Simulation summary

Task: estimate the r2SCAN meta-GGA result for F1 La1 S2 Sr1 (space group P4/nmm).
Answer: elastic stiffness C11 111 GPa, elastic stiffness C12 36.4 GPa, elastic stiffness C13 38.3 GPa, elastic stiffness C33 84.4 GPa, elastic stiffness C44 1.4 GPa and elastic stiffness C66 40.3 GPa

Q: What does r2SCAN meta-GGA give for rhombohedral CoAgAu<sub>5</sub> (space group R3m) (ferromagnetic)?
A: The total magnetic moment per atom is 0.28 Bohr magnetons per atom.

Task: estimate the r2SCAN meta-GGA result for rhombohedral Ag<sub>12</sub>TeO<sub>7</sub> (space group R-3).
Answer: lightness (L*) 61, CIELAB red-green coordinate a* -2, b* coordinate in CIELAB colour space 0.00 and CIELAB chroma C* 2

Q: What does r2SCAN meta-GGA give for hexagonal NdPdTl (space group P-62m)?
A: The ρλ along the worst axis is 28.2 ×10⁻¹⁶ Ω m².

Q: What does HSE06+SOC give for CuVO4 (space group Imma)?
A: The undoped thermopower S at 900 K with relaxation time inversely proportional to the DOS is 730 μV/K.

Q: What does r2SCAN meta-GGA give for SrPdAs (space group P63/mmc)?
A: The shear modulus is 30.8 GPa, the E is 80.8 GPa, the negative ratio of transverse to axial strain is 0.31, the density is 6.28 g/cm3, the bulk modulus of elasticity is 67.0 GPa and the A^U is 0.38.

Q: What does r2SCAN meta-GGA give for monoclinic silver diphosphide (AgP<sub>2</sub>) (space group C2/m)?
A: The silver electric field gradient (V<sub>zz</sub>) is -13.8 ×10²¹ V/m² and the η of the EFG at Ag is 0.22.

Task: estimate the PET-MAD-S 1.6 (machine-learned potential) result for tetragonal Ti<sub>2</sub>WP<sub>2</sub> (space group P4/mbm).
Answer: average volume per atom 14.0 Å³/atom

Q: What does r²SCAN+SOC give for electrons in BaGe2F6 (space group C2/c)?
A: The 600 K Seebeck coefficient when doped to 1e+18 carriers per cubic centimeter is -767 μV/K, the 600 K Seebeck coefficient when doped to 1e+19 carriers per cubic centimeter is -569 μV/K, the 600 K Seebeck coefficient when doped to 1e+20 carriers per cubic centimeter is -370 μV/K and the 600 K Seebeck coefficient when doped to 1e+21 carriers per cubic centimeter is -171 μV/K.

Q: What does r²SCAN+rVV10 shifted to the HSE06 gap give for monoclinic C<sub>4</sub>H<sub>16</sub>CoN<sub>11</sub>O<sub>3</sub> (space group C2/c)?
A: The direct-transition absorption onset at α = 1 × 10⁴ cm⁻¹ is 3.83 eV, the computed offset of the absorption onset above the band gap is 0.07 eV, the direct-transition absorption onset at α = 10 × 10⁴ cm⁻¹ is 4.24 eV, the direct absorption coefficient at 589 nm is 0.00 per μm and the ideal solar conversion efficiency of a 0.5 micron thick PV cell without phonon-assisted absorption is 0.2 %.

Q: What does DFT (PBEsol) give for orthorhombic ZrTiNb<sub>2</sub>N<sub>4</sub> (space group Pmm2)?
A: The θ<sub>D</sub> from the mean sound velocity is 716.2 K.

Task: estimate the r2SCAN meta-GGA result for Ba3RhIn (space group C2/m).
Answer: unscreened plasma frequency 1.35 eV, r.m.s. Fermi speed 2.42 ×10⁵ m/s, figure of merit ρ<sub>0λ</sub> 70.1 ×10⁻¹⁶ Ω m², minimum plasma frequency 1.19 eV, highest plasma frequency ω<sub>p</sub> in any direction 1.43 eV and resistivity–mean free path product along the best axis 63.2 ×10⁻¹⁶ Ω m²

Q: What does r2SCAN meta-GGA give for TiNiZnIn (space group F-43m)?
A: The Ti 3d PDOS at E<sub>F</sub> (states/eV/Ti atom) is 1.04, the Ni 3d PDOS at E<sub>F</sub> (states/eV/Ni atom) is 0.47, the Zn 3d PDOS at E<sub>F</sub> (states/eV/Zn atom) is 0.008, the In 5s PDOS at E<sub>F</sub> (states/eV/In atom) is 0.015 and the In 5p PDOS at E<sub>F</sub> (states/eV/In atom) is 0.17.

Q: What does r2SCAN meta-GGA give for Cr3C2 (space group Pnma) (at 600 K)?
A: The phonon frequency below which 50% of the heat is carried is 132 cm^-1 and the phonon frequency below which 90% of the heat is carried is 267 cm^-1.

Task: estimate the r2SCAN meta-GGA result for monoclinic Li<sub>5</sub>Sr<sub>2</sub>Mg<sub>2</sub>O<sub>2</sub>F<sub>9</sub> (space group P2<sub>1</sub>/m).
Answer: density 3.49 g/cm3, energy above the lowest-energy combination of other phases 37 meV per atom and cohesive energy 4.84 eV per atom

Q: What does r2SCAN meta-GGA give for a (101)-oriented tetragonal Li<sub>2</sub>La<sub>2</sub>Ti<sub>3</sub>O<sub>10</sub> surface (space group I4/mmm) (O-terminated, with La beneath, from the bulk band edges)?
A: The valence band maximum below the vacuum level is 5.10 eV.